Simulation summary

Cd2Mg2Te3Se (Cm, #8) by r2SCAN+rVV10 => magnetic moment 0.00 μB per formula unit
CdIn2Sn (P4/mmm) by r2SCAN => magnetic moment 0.00 μB per formula unit
Nb8In7KF48 (R-3, #148) by r2SCAN => magnetic moment 0.00 μB per formula unit
Th2SrBaRb2Cs2O8 (C2/m, #12) by r2SCAN => magnetic moment 0.00 μB per formula unit
Fe2Ba2OSe2F2 (I4/mmm, #139) by OFR2 (remark: other calculations of this phase find no net moment) => magnetic moment 7.99 μB per formula unit
V2Tl7O2Br8 (Immm, #71) by r2SCAN+U+rVV10 => magnetic moment 0.00 μB per formula unit
wurtzite MnTe by LAK (remark: not the ground state) => magnetic moment 5.0 μB per formula unit
NaHf3S6 (P-3m1) by r2SCAN+rVV10 => magnetic moment 0.00 μB per formula unit
Hf7Ca2O16 (R-3, #148) by PBE0 => magnetic moment 0.00 μB per formula unit
CoRu2 (P-6m2, #187) by r2SCAN+rVV10 (remark: another spin order may be lower) => magnetic moment 1.63 μB per formula unit
half-Heusler ZrNiGe (F-43m) by r2SCAN => magnetic moment 0.00 μB per formula unit
VZr2S2Se4 (C2/m) by PBEsol (remark: another spin order may be lower) => magnetic moment 1.19 μB per formula unit
AlFe4Y (F-43m, #216) by r2SCAN => magnetic moment 9.35 μB per formula unit
Fe2Te4O11 (P21/c) by r2SCAN+U => magnetic moment 0.00 μB per formula unit
Ti2CaS4 (Imma, #74) by r2SCAN (remark: another spin order may be lower) => magnetic moment 2.00 μB per formula unit
Re3Se2Te4 (P-6m2, #187) by rev-vdW-DF2 (remark: another spin order may be lower) => magnetic moment 1.1 μB per formula unit
LaCuO3 (Ibca) by r2SCAN+U => magnetic moment 0.00 μB per formula unit
Cd2SnBr6 (P-31m) by r2SCAN => magnetic moment 0.00 μB per formula unit
Cd2CuAs2O8 (P-1, #2) by HSE06 (remark: other calculations of this phase find no net moment) => magnetic moment 1.00 μB per formula unit
MnRb2Cl5 (Cmc2_1, #36) by r2SCAN+U+rVV10 => magnetic moment 4.0 μB per formula unit
Mo2NaO4 (P2/m, #10) by r2SCAN+U => magnetic moment 0.00 μB per formula unit
Sn3UPm (P-1, #2) by r2SCAN (remark: 4f moments left out; the magnetic order is undecided) => magnetic moment 3.28 μB per formula unit
Heusler SnFeRu2 by LDA => magnetic moment 3.83 μB per formula unit
VCo2Ge (Fm-3m, #225) by r2SCAN => magnetic moment 3.0 μB per formula unit
WFe2Cs2O7 (C2, #5) by PBE => magnetic moment 0.00 μB per formula unit
CuIn7Se10 (P1) by r2SCAN => magnetic moment 0.00 μB per formula unit
SnRu5Nb2B2 (P4/mbm, #127) by PBE => magnetic moment 0.00 μB per formula unit
Sn3As2 (P-3m1, #164) by r2SCAN => magnetic moment 0.00 μB per formula unit
double perovskite OsLa2NaO6 by HSE06 => magnetic moment 0.00 μB per formula unit
FePd3 (C2/m, #12) by WC (remark: another spin order may be lower) => magnetic moment 4.00 μB per formula unit
RhFe (Cmmm) by LDA (remark: another spin order may be lower) => magnetic moment 2.94 μB per formula unit
CuKF4 (I4/mcm, #140) by HSE06 => magnetic moment 0.00 μB per formula unit